Crystal; Symmetry; Case; Theory; Remark; Result
Fe9Ca4O17; P1; -; r2SCAN+U; -; ΔE to next VB (same spin) 1.04 eV
BaYAuSe3; Cmcm; -; r2SCAN+rVV10; -; energy separation between the two highest valence bands 0.06 eV
Ta7InO19; P-6c2; -; r²SCAN; -; average ħω_LO 77 meV
(100)-oriented AlAuSe2 surface; P42/m; terminated by a half layer of Au, with Se beneath, from the bulk band edges; HSE; -; surface IP 6.33 eV
Co2PdNiTe6; R3; -; GGA-PBEsol; -; DOS within ~0.4 eV of E_F 0.691 states/eV per atom
CuBi5S8; F-43m; -; r2SCAN+rVV10; -; occupied S 3p band centre relative to the VBM -2.66 eV
wurtzite GaN; P63mc; defect pair of a P substitutional on N and a Be interstitial; r²SCAN; -; pair binding energy ((P_{N}–Be_{i}) (q = +2) formed from P_{N} (q = 0) + Be_{i} (q = +2), energy released on pairing) 0.06 eV
Mg2LaSr; Fm-3m; -; r²SCAN; -; "La–Mg nearest-neighbor distance 3.54 Å; Sr–Mg nearest-neighbor distance 3.54 Å"
BaPdO5As; C2/c; -; r²SCAN; -; net spin moment 0.00 μB per atom
Ti3ZrSb2; Pmc21; -; r²SCAN; -; density of states at the Fermi level with spin-orbit coupling 0.49 per eV per atom
BiIn; P4/nmm; hole carriers; r2SCAN with spin–orbit coupling; The undoped crystal's own electrons and holes change the coefficient by 10 μV/K or more up to 10²⁰ per cm³ at 300 K, up to 10²¹ at 600 K and up to 10²¹ at 900 K, and the second set's often at heavier doping and lower temperature too. Those values hang on the overlap, and on giving electrons and holes the same relaxation time. r2SCAN can close a real gap. HSE06 gives these bands no gap; "S at carrier concentration 1e+18 cm⁻³ and T = 300 K 34 μV K⁻¹; S at carrier concentration 1e+19 cm⁻³ and T = 300 K 34 μV K⁻¹; S at carrier concentration 1e+20 cm⁻³ and T = 300 K 34 μV K⁻¹; S at carrier concentration 1e+21 cm⁻³ and T = 300 K 23 μV K⁻¹"
ZnCdS2; Pna21; In substitutional on Cd, growth conditions giving the lowest defect formation energy; r2SCAN with HSE06 band edges; further charges may be stable; midgap formation energy -0.29 eV
CuSc2; Pnma; -; r²SCAN; -; resistivity–mean free path product along the worst axis 42.4 ×10⁻¹⁶ Ω m²
NpRb2I2Cl4; I4/mmm; -; r2SCAN+U; -; "occupied I 5p band centre relative to the VBM -0.62 eV; 3p-projected electron count per Cl site in the occupied bands 5.4; occupied Cl 3p band centre relative to the VBM -1.86 eV"
C14H30CuN8O2S2; P-1; -; r2SCAN+rVV10; -; "O–H nearest-neighbor distance 0.99 Å; N–H nearest-neighbor distance 1.03 Å; C–H nearest-neighbor distance 1.09 Å; C–N nearest-neighbor distance 1.17 Å; C–S nearest-neighbor distance 1.64 Å; Cu–N nearest-neighbor distance 2.00 Å"
Cs4AsF; C2/c; -; r2SCAN+rVV10; -; "Cs–F nearest-neighbor distance 2.99 Å; Cs–As nearest-neighbor distance 3.49 Å"
SnBeAg2Se4; I-42m; -; r²SCAN; -; "lattice thermal conductivity along the a axis at room temperature from the Boltzmann transport equation with r2SCAN 1.18 W/m·K; κ_lat,b (300 K, BTE, r2SCAN) 1.18 W/m·K; lattice thermal conductivity along the c axis at room temperature (BTE, r2SCAN) 0.83 W/m·K; cutoff MFP giving half of the total lattice thermal conductivity at room temperature by the BTE with the r2SCAN meta-GGA 9.8 nm; κ_L (avg., isotopically pure, 300 K, r2SCAN-BTE) 1.07 W/m·K; four-phonon contribution to the total scattering rate of heat-carrying phonons at room temperature (BTE, r2SCAN) 29.1 %"
SiTe2; P21/c; at 600 K; r2SCAN+rVV10; -; "cutoff frequency for 50% of the phonon heat transport 27 cm-1; cutoff frequency for 90% of the phonon heat transport 110 cm-1"
VPdSrO5; P-1; at a temperature of 300 K; r²SCAN; -; "cutoff frequency for 50% of the phonon heat transport in 100 nm grains 68 cm-1; cutoff frequency for 90% of the phonon heat transport in 100 nm grains 297 cm-1"
Cr2AlGa2La3O12; I-42d; -; Boltzmann equation in r2SCAN; without scattering by spins; "ratio of maximum to minimum directional lattice thermal conductivity at room temperature from the Boltzmann transport equation with the r2SCAN functional 1.04; r2SCAN phonon thermal conductivity κ_ph in the direction of poorest heat conduction at room temperature 8.40 W/m·K; direction-averaged lattice contribution to the thermal conductivity at room temperature from Boltzmann transport theory at the r2SCAN level 8.53 W/m·K"
IrMgB; P6222; -; r²SCAN; metallic, and in good metals electrons carry most of the heat; "Pugh's ratio B/G 2.42; longitudinal wave velocity 5.48 km s⁻¹; speed of sound (transverse waves) 2.83 km s⁻¹; average sound velocity 3.17 km s⁻¹; Θ_D 405 K; minimum lattice thermal conductivity 1.1 W/m·K"
Co(0001) on HfO2(111) (baddeleyite structure); -; -; r2SCAN+rVV10 with HSE06 band edges; -; n-type SBH 2.01 eV
GaMoZr2; P4/mmm; -; r²SCAN; -; "shear elastic modulus 48.4 GPa; Young's modulus 130 GPa; Poisson's ratio (μ) 0.34; crystallographic density D_x 7.70 g/cm^3; B 132 GPa; elastic anisotropy (universal index) 0.14"
BiCa2Ba2AsO; I4mm; at a temperature of 600 K; r2SCAN+rVV10; -; "median phonon MFP for thermal transport 18 nm; median group velocity v_g of the heat carriers 2.1 km s⁻¹; median τ of heat-carrying phonons 7.8 ps"
Cu(111) on Mo-ended CuAl2-structured Mo2B(001); -; -; r2SCAN+rVV10; -; "separation work 4.01 J m⁻²; W_ad (capped at 2γ_metal) 3.71 J m⁻²; Young's contact angle 0 deg; interface distance d_int 2.22 Å"
BaCd2As2S6; Cmce; -; HSE; -; "calculated minimum vertical gap between the valence and conduction bands 2.51 eV; calculated E_g^SOC 2.43 eV"
C32H22Cd2N6O14; P-1; -; r2SCAN+rVV10 shifted to the HSE06 gap; -; "optical absorption edge at 1 μm⁻¹ (direct transitions only) 3.97 eV; calculated optical absorption onset relative to E_g 0.59 eV; optical absorption edge at 10 μm⁻¹ (direct transitions only) 4.56 eV; direct absorption coefficient at 589 nm 0.00 per μm; ideal solar cell efficiency for a 0.5 μm thick absorber with direct absorption only 0.6 %"
Ni4FeGeTe2; R3m; double counting: fixed, kelvin: 600; r2SCAN+DMFT at 600 K with a fixed double counting; -; spectral weight on magnetic ions normalised to the total at the poorer edge of the DMFT energy gap, assigned 0 if there is no gap or a broad band sets it 0.00 %
CsHICl; Pm; -; r2SCAN+rVV10; -; "5p-projected electron count per Cs site in the occupied bands 6.0; occupied Cs 5p band centre relative to the VBM -7.21 eV; 1s-projected electron count per H site in the occupied bands 0.6; occupied H 1s band centre relative to the VBM -5.91 eV; 5p-projected electron count per I site in the occupied bands 5.6; occupied I 5p band centre relative to the VBM -0.46 eV"
Ag2CO3; P21/m; -; r²SCAN; -; frequency of the lowest Γ-point optical mode (negative values denote imaginary frequencies) 16.59 cm-1
LaPO; Cmcm; -; r²SCAN; -; bulk modulus 80 GPa
Zn2La2O5; Pnma; Zn-site vacancy, multiplicity 4, Wyckoff letter c, fractional position 0.04, 0.25, 0.95; r2SCAN with HSE06 band edges; -; "(0/−) thermodynamic transition level above the valence band edge 0.02 eV; (0/−) thermodynamic transition level below the conduction band edge 3.38 eV; (−/2−) thermodynamic transition level above the valence band edge 0.09 eV; (−/2−) thermodynamic transition level below the conduction band edge 3.31 eV"